r2SCAN+D4 run on monoclinic Y4Lu6Te15 (C2/m) finished: surface tellurium vacancy formation energy = 3.70 eV